[DFT-PBEsol] L12 Fe3Pd: volume of the conventional unit cell = 49.38 Å³, number of atoms in the cell = 4
[optB88-vdW] Al in Cmcm: volume of the conventional unit cell (4 atoms) = 71.98 Å³, volume per atom = 17.99 Å³